Computed values

Ti6Cu4InPb5 (Amm2) was studied in r2SCAN+rVV10, where its unit cell volume equals 584.4 Å³ and its number of atoms in the cell equals 32. Within r2SCAN+U, VCrRbO3F3 (Pnma, No. 62) is found to have a unit cell volume of 502.2 Å³ and a number of atoms in the cell of 36. smithsonite (ZnCO3) (R-3c) was studied in LDA, where its unit cell volume (hexagonal axes) equals 270.8 Å³ and its number of formula units Z equals 6. Ca2SbVO6 (I4/m, No. 87) was studied in PET-OMat-S (machine-learned potential), where its unit cell volume (Z = 2) equals 244.3 Å³. Within HSE06, GaBr2I (P63/mmc, No. 194) (remark: doubtful: it relaxed to a cell whose proportions differ from the given one's by over 8%) is found to have a unit cell volume of 349.7 Å³ and a number of formula units Z of 2. Within r2SCAN+rVV10, In2SiSe4 (I222, No. 23) is found to have a unit cell volume of 402.8 Å³, a number of atoms in the cell of 14 and a volume per atom of 28.77 Å³. Au2BaSe2 (I41/amd, No. 141) was studied in HSE06, where its cell volume equals 607.4 Å³, its number of formula units Z equals 4 and its volume per atom equals 30.37 Å³. Al8P7As (R3m, No. 160) was studied in PBE, where its unit-cell volume (hexagonal axes) equals 1017 Å³, its number of atoms in the cell equals 48 and its volume per atom equals 21.18 Å³.